Computed values

Formula  Symmetry  Theory  Remark  K/G  Speed of longitudinal sound waves [km/s]  vt [km/s]  Mean acoustic wave velocity [km/s]  Debye temperature [K]  Glass limit of κ_lat [W/(m K)]
Y₃TaB₇  Cmcm, orthorhombic  r²SCAN  metallic, and in good metals electrons carry most of the heat  1.20  7.44  4.67  5.14  664  1.8